{"compound": "hexagonal SrAuAg intermetallic", "space_group": "P-6m2", "method": "DFT-LDA", "unit cell volume (Z = 1) [Å³]": 72.25}
{"compound": "rhombohedral NaCl (sodium chloride)", "space_group": "R-3m", "method": "GGA-PBEsol", "unit cell volume (hexagonal axes, 6 atoms) [Å³]": 131.3}